Simulation summary

Task: estimate the HSE06 with spin–orbit coupling result for ScAuCaSe3 (P21/m).
Answer: intrinsic S at 300 K -23 uV/K, intrinsic S at 600 K -5 uV/K and intrinsic S at 900 K 0 uV/K

Q: What does HSE06 with spin–orbit coupling give for RhAgSe2 (R-3m)?
A: The intrinsic a-axis thermopower at 600 K is -505 uV/K, the intrinsic a-axis thermopower at 900 K is -372 uV/K, the intrinsic c-axis thermopower at 600 K is -487 uV/K and the intrinsic c-axis thermopower at 900 K is -392 uV/K.

Task: estimate the HSE06 with spin–orbit coupling result for ZnHfPN (R-3m).
Answer: intrinsic a-axis thermopower at 600 K 220 uV/K, intrinsic a-axis thermopower at 900 K 157 uV/K, intrinsic c-axis thermopower at 600 K -188 uV/K and intrinsic c-axis thermopower at 900 K -149 uV/K

Q: What does r2SCAN with spin–orbit coupling give for ordered Sb2Se1.5S1.5 (P21/m) (remark: The undoped crystal's own electrons and holes change the coefficient by 10 μV/K or more up to 10¹⁸ per cm³ at 900 K, and the second set's often at heavier doping and lower temperature too. Those values hang on the gap, and on giving electrons and holes the same relaxation time. r2SCAN usually makes a gap too narrow. HSE06 gives these bands a gap of 1.47 eV)?
A: The intrinsic S at 600 K is -582 uV/K and the intrinsic S at 900 K is -429 uV/K.

Q: What does HSE06 with spin–orbit coupling give for SrSnS3 (Pnma)?
A: The intrinsic S at 900 K is -202 uV/K.

Task: estimate the r2SCAN with spin–orbit coupling result for PdHgP2O7 (C2/c) (remark: The undoped crystal's own electrons and holes change the coefficient by 10 μV/K or more up to 10¹⁸ per cm³ at 900 K, and the second set's often at heavier doping and lower temperature too. Those values hang on the gap, and on giving electrons and holes the same relaxation time. r2SCAN usually makes a gap too narrow. HSE06 gives these bands a gap of 3.38 eV; The holes are so heavy that they may hop rather than move in bands, which the calculation assumes).
Answer: intrinsic S(900 K) along the σ_max axis -547 uV/K, intrinsic thermopower along the second most conductive direction at 900 K -932 uV/K and intrinsic S at T = 900 K along the principal axis with the smallest σ -830 uV/K

Q: What does HSE06 with spin–orbit coupling give for BiAsSe3 (P21/m)?
A: The intrinsic S at T = 300 K along the principal axis with the smallest σ is 19 uV/K, the intrinsic S at T = 600 K along the principal axis with the smallest σ is -105 uV/K and the intrinsic S at T = 900 K along the principal axis with the smallest σ is -91 uV/K.

Task: estimate the HSE06 with spin–orbit coupling result for NbFeSb (F-43m).
Answer: intrinsic S at 900 K -268 uV/K

Task: estimate the HSE06 with spin–orbit coupling result for PdNb2S6 (C2/m).
Answer: intrinsic S at T = 300 K along the principal axis with the smallest σ 57 uV/K, intrinsic S at T = 600 K along the principal axis with the smallest σ 15 uV/K and intrinsic S at T = 900 K along the principal axis with the smallest σ -51 uV/K

Task: estimate the r2SCAN with spin–orbit coupling result for CaAuSb (P63mc) (remark: The undoped crystal's own electrons and holes change the coefficient by 10 μV/K or more up to 10²⁰ per cm³ at 300 K, up to 10²⁰ at 600 K and up to 10²⁰ at 900 K, and the second set's often at heavier doping and lower temperature too. Those values, of which some even have their sign reversed, hang on the overlap, and on giving electrons and holes the same relaxation time. r2SCAN can close a real gap).
Answer: intrinsic a-axis thermopower at 300 K 11 uV/K, intrinsic a-axis thermopower at 600 K -16 uV/K, intrinsic a-axis thermopower at 900 K -25 uV/K and intrinsic c-axis thermopower at 300 K 24 uV/K

Task: estimate the HSE06 with spin–orbit coupling result for PdCs2I2Cl4 (I4/mmm).
Answer: intrinsic S at 900 K -633 uV/K

Task: estimate the HSE06 with spin–orbit coupling result for Sn2Zn2Sb3P (C2).
Answer: intrinsic S(300 K) along the σ_max axis 25 uV/K, intrinsic S(600 K) along the σ_max axis -40 uV/K, intrinsic S(900 K) along the σ_max axis -52 uV/K, intrinsic thermopower along the second most conductive direction at 300 K -357 uV/K, intrinsic thermopower along the second most conductive direction at 600 K -211 uV/K and intrinsic thermopower along the second most conductive direction at 900 K -153 uV/K

Task: estimate the r2SCAN with spin–orbit coupling result for Cu6SnWS8 (F-43m) (remark: The undoped crystal's own electrons and holes change the coefficient by 10 μV/K or more up to 10¹⁸ per cm³ at 600 K and up to 10¹⁹ at 900 K, and the second set's often at heavier doping and lower temperature too. Those values hang on the gap, and on giving electrons and holes the same relaxation time. r2SCAN usually makes a gap too narrow. HSE06 gives these bands a gap of 1.60 eV).
Answer: intrinsic S at 600 K -376 uV/K and intrinsic S at 900 K -160 uV/K

Task: estimate the HSE06 with spin–orbit coupling result for ordered GaAs0.75P0.25 (P-43m).
Answer: intrinsic S at 900 K -469 uV/K

Task: estimate the r2SCAN with spin–orbit coupling result for indium monosulfide (P-6m2).
Answer: intrinsic S at 900 K -300 uV/K

Q: What does r2SCAN with spin–orbit coupling give for Y4Te3S4 (C2/m)?
A: The intrinsic S at 900 K is -692 uV/K.